Calculated properties

tetragonal YZrPd2 in P4/mmm, #123 by r2SCAN meta-GGA -> principal EFG component V_zz at the Y site -6.17 ×10²¹ V/m², Y-site field-gradient asymmetry parameter 0.00, principal EFG component V_zz at the Zr site 3.30 ×10²¹ V/m², Zr-site field-gradient asymmetry parameter 0.00, magnitude of the Zr quadrupole coupling constant 14.1 MHz, maximum zirconium nuclear quadrupole resonance (NQR) frequency 4.22 MHz
a-Hf2Si2N2O5, C atom occupying a N site by HSE06 hybrid DFT (remark: this method failed its lab check in oxides; a learned potential made the glass) -> SD of the (+2/+1) level above E_V over sites 0.37 eV, SD of the (+1/0) level above E_V over sites 0.61 eV, SD of the (0/-1) level above E_V over sites 0.25 eV, SD of the (+2/0) level above E_V over sites 0.44 eV, SD of the (+1/-1) level above E_V over sites 0.27 eV, SD of the (+2/-1) level above E_V over sites 0.26 eV
tetragonal CdBe4Te5 in I-4m2, #119, n-type carriers by r2SCAN + spin-orbit coupling -> Seebeck coefficient at 300 K and a carrier concentration of 1e+18 cm⁻³ -458 μV/K, Seebeck coefficient at 300 K and a carrier concentration of 1e+19 cm⁻³ -266 μV/K, Seebeck coefficient at 300 K and a carrier concentration of 1e+20 cm⁻³ -137 μV/K, Seebeck coefficient at 300 K and a carrier concentration of 1e+21 cm⁻³ -45 μV/K
Cs2EuCl4 in I4/mmm by r2SCAN+rVV10 -> formation energy relative to the convex hull 25 meV atom⁻¹, E_coh 3.84 eV/atom, mass density 3.52 g/cm^3
monoclinic Sb2AsS2 in C2/m, #12, W atom occupying an As lattice site, 1 in 6 by rVV10 -> substitution energy 3.46 eV
triclinic CsNpSiS4 in P-1, #2 by r2SCAN+rVV10 -> calculated E_g 1.90 eV
tetragonal Nb5Pd4P4 in I4/m, #87 by r2SCAN meta-GGA -> absorption cross section per unit volume of a small sphere in water from 400 to 700 nm 12 μm²/μm³, absorption cross section per unit volume of a small sphere in water from 700 to 1350 nm 4.3 μm²/μm³
rhombohedral Sr3Bi2Te2S4 in R-3m, #166 by r2SCAN+rVV10 and r2SCAN -> electron Fröhlich parameter α_e 1.05, electron polaron binding energy 25 meV, electron effective mass including polaronic renormalisation 0.28 m₀, dimensionless Fröhlich hole–phonon coupling constant 2.06, binding energy E_pol of a hole polaron 48 meV, effective mass of the hole polaron 1.5 m₀